Calculated properties

LiGdCu8Cd2Sn4Se4S12 (Pm)
functional: r2SCAN
remark: the magnetic order is undecided
largest atomic moment: 6.96 μB
magnetisation: 0.12 T
lead of parallel spins over the best other order: -1 meV per magnetic atom